Simulation summary

Formula; Symmetry; Case; Theory; Energy measured from that of the R3 ordering with an unlike-pair fraction of 71% [meV atom⁻¹]
AcCd2BiO6; R3; R3 order with 50% unlike pairs; r²SCAN; -10.80